Simulation summary

compound  space group  case  functional  result
Ba3SrC6  Pm  N on C's site  the study of a defect (r2SCAN+rVV10, against HSE06's band edges)  defect's formation energy in mid-gap, under the growth that favours it -0.34 eV
ZnBeGe2N4  I-4  Re on Ge's site  the study of a defect (r2SCAN, against HSE06's band edges)  defect's formation energy in mid-gap, under the growth that favours it 3.33 eV; defect's formation energy in mid-gap on its cheapest site, under the growth that favours it 3.26 eV